We ran r2SCAN meta-GGA on Zr₄ZnAl in I422 and found that its energy above the ground-state hull is 33 meV/atom, its cohesion energy is 4.92 eV per atom, its electronic density of states at the Fermi level N(EF) is 0.66 per eV per atom, its Sommerfeld parameter γ from the bare DOS at EF is 9.30 mJ/(mol K²) and its ρ_calc is 6.19 g/cc.
When Sr₂NiPd₂ in Immm is calculated with r2SCAN meta-GGA, the energy above the ground-state hull is 87 meV/atom, the cohesion energy is 3.69 eV per atom, the electronic density of states at the Fermi level N(EF) is 0.43 per eV per atom, the Sommerfeld parameter γ from the bare DOS at EF is 5.10 mJ/(mol K²) and the ρ_calc is 6.59 g/cc.
When RbErO₂ in R3̄m is calculated with r2SCAN meta-GGA, the Cv (T = 50 K) is 23.6 J/(mol K), the Cv (T = 100 K) is 47.6 J/(mol K), the Cv (T = 200 K) is 75.6 J/(mol K), the Cv (T = 298 K) is 86.8 J/(mol K), the Cv (T = 600 K) is 96.0 J/(mol K) and the Cv (T = 1000 K) is 98.4 J/(mol K).
We ran r2SCAN+U on Sr₆Mn₂RuO₁₂ in C2/m and found that its energy above the ground-state hull is 0.0 meV/atom, its electronic density of states at the Fermi level N(EF) is 0.04 per eV per atom, its Sommerfeld parameter γ from the bare DOS at EF is 1.9 mJ/(mol K²) and its ρ_calc is 5.48 g/cc.
We ran PBEsol+DMFT on the (110) surface plane of TiTaFeCo in F4̄3m (6.3 Å film) and found that its electronic heat capacity coefficient is 11.972 mJ/(mol K²).
When K₂HI in Pnma is calculated with r2SCAN+rVV10, the vibrational entropy S_vib at T = 50 K is 31.6 J/(mol K), the vibrational entropy S_vib at T = 100 K is 71.2 J/(mol K), the vibrational entropy S_vib at T = 200 K is 120.8 J/(mol K), the vibrational entropy S_vib at T = 298 K is 153.6 J/(mol K), the vibrational entropy S_vib at T = 600 K is 217.2 J/(mol K) and the vibrational entropy S_vib at T = 1000 K is 266.8 J/(mol K).
We ran r2SCAN, harmonic, at constant volume on ThCu2As2 in Pnma and found that its r2SCAN harmonic phonon heat capacity at 298 K is 119.0 J/(mol K).
We ran r2SCAN meta-GGA on TaNb3Mo8 in Immm and found that its energy above the ground-state hull is 0.0 meV/atom, its cohesion energy is 6.16 eV per atom, its electronic density of states at the Fermi level N(EF) is 0.43 per eV per atom, its Sommerfeld parameter γ from the bare DOS at EF is 12.2 mJ/(mol K²), its ρ_calc is 10.39 g/cc and its DFT+SOC formation energy is -0.132 eV per atom.
We ran r2SCAN meta-GGA on Y₄Ru₃Pt in P4/mmm and found that its energy above the ground-state hull is 21 meV/atom, its cohesion energy is 5.70 eV per atom, its electronic density of states at the Fermi level N(EF) is 0.48 per eV per atom, its Sommerfeld parameter γ from the bare DOS at EF is 8.96 mJ/(mol K²), its ρ_calc is 8.93 g/cc and its DFT+SOC formation energy is -0.558 eV per atom.
When γ′-Ni₃Al (+1.2% biaxial strain in the (110) plane) is calculated with PBEsol+DMFT, the electronic heat capacity coefficient is 21.700 mJ/(mol K²). Measurements on unstrained Ni3Al (Cu3Au type, Pm-3m) find a Sommerfeld coefficient of 26 mJ/(mol K²).
When NiZr6Br15 in Im-3m is calculated with r2SCAN+rVV10, the energy above the ground-state hull is 0.0 meV/atom, the cohesion energy is 4.38 eV per atom, the electronic density of states at the Fermi level N(EF) is 0.41 per eV per atom, the Sommerfeld parameter γ from the bare DOS at EF is 21.3 mJ/(mol K²) and the ρ_calc is 4.93 g/cc.
We ran r2SCAN meta-GGA on TiRuRhAl in P4mm and found that its S_298.15 is 101.28 J/(mol K).
We ran PBEsol+DMFT on Ti2VSi2 in P4/mbm and found that its electronic heat capacity coefficient is 7.550 mJ/(mol K²).
We ran DFT (PBEsol) on hexagonal close-packed Pb (started as hcp) and found that its S_298.15 is 63.28 J/(mol K). As measured, Pb (cubic, Fm-3m) has a standard entropy of 64.81 J/(mol K) (298 K).
When YAgIn in P6₃/mmc is calculated with r2SCAN meta-GGA, the energy above the ground-state hull is 24 meV/atom, the cohesion energy is 3.62 eV per atom, the electronic density of states at the Fermi level N(EF) is 0.56 per eV per atom, the Sommerfeld parameter γ from the bare DOS at EF is 3.93 mJ/(mol K²) and the ρ_calc is 7.34 g/cc.
We ran r2SCAN meta-GGA on BaAg₆Zn₆ in Immm and found that its energy above the ground-state hull is 46 meV/atom, its cohesion energy is 2.27 eV per atom, its electronic density of states at the Fermi level N(EF) is 0.34 per eV per atom, its Sommerfeld parameter γ from the bare DOS at EF is 10.4 mJ/(mol K²) and its ρ_calc is 8.38 g/cc.
We ran r2SCAN meta-GGA on FeCoNiPt in Pmmm and found that its energy above the ground-state hull is 5 meV/atom, its cohesion energy is 5.15 eV per atom, its electronic density of states at the Fermi level N(EF) is 0.50 per eV per atom, its Sommerfeld parameter γ from the bare DOS at EF is 4.68 mJ/(mol K²), its ρ_calc is 12.43 g/cc and its DFT+SOC formation energy is -0.218 eV per atom.
When Tb₂SiO₄Se in Pbcm is calculated with r2SCAN meta-GGA, the Cv (T = 50 K) is 33.6 J/(mol K), the Cv (T = 100 K) is 75.2 J/(mol K), the Cv (T = 200 K) is 124.0 J/(mol K), the Cv (T = 298 K) is 150.4 J/(mol K), the Cv (T = 600 K) is 182.4 J/(mol K) and the Cv (T = 1000 K) is 192.8 J/(mol K).
When CuAu₄Zn₂Ge in R3̄m is calculated with r2SCAN meta-GGA, the energy above the ground-state hull is 104 meV/atom, the cohesion energy is 3.09 eV per atom, the electronic density of states at the Fermi level N(EF) is 0.26 per eV per atom, the Sommerfeld parameter γ from the bare DOS at EF is 4.96 mJ/(mol K²), the ρ_calc is 13.65 g/cc and the DFT+SOC formation energy is -0.042 eV per atom.
When Y3Mg3CuZn2 in P-62m is calculated with r2SCAN meta-GGA, the energy above the ground-state hull is 0.0 meV/atom, the cohesion energy is 2.99 eV per atom, the electronic density of states at the Fermi level N(EF) is 0.79 per eV per atom, the Sommerfeld parameter γ from the bare DOS at EF is 16.65 mJ/(mol K²) and the ρ_calc is 4.43 g/cc.
We ran PBEsol+DMFT on VCoFe in P4/nmm and found that its electronic heat capacity coefficient is 60.03 mJ/(mol K²).
When ordered Hf₀.₅Zr₀.₅Ag₂ in P4/mmm is calculated with r2SCAN meta-GGA, the energy above the ground-state hull is 62 meV/atom, the cohesion energy is 3.94 eV per atom, the electronic density of states at the Fermi level N(EF) is 0.31 per eV per atom, the Sommerfeld parameter γ from the bare DOS at EF is 2.19 mJ/(mol K²), the ρ_calc is 10.4 g/cc and the DFT+SOC formation energy is -0.018 eV per atom.
When Tl₂Te₂Se₃ in C2/m is calculated with r2SCAN+rVV10, the energy above the ground-state hull is 73 meV/atom, the cohesion energy is 2.70 eV per atom, the electronic density of states at the Fermi level N(EF) is 0.30 per eV per atom, the Sommerfeld parameter γ from the bare DOS at EF is 4.97 mJ/(mol K²), the ρ_calc is 6.92 g/cc and the DFT+SOC formation energy is -0.122 eV per atom.
We ran r2SCAN+rVV10 on La₄OsRhCl₂ in P2/m and found that its energy above the ground-state hull is 0.0 meV/atom, its cohesion energy is 5.53 eV per atom, its electronic density of states at the Fermi level N(EF) is 0.40 per eV per atom, its Sommerfeld parameter γ from the bare DOS at EF is 7.44 mJ/(mol K²), its ρ_calc is 6.91 g/cc and its DFT+SOC formation energy is -1.266 eV per atom.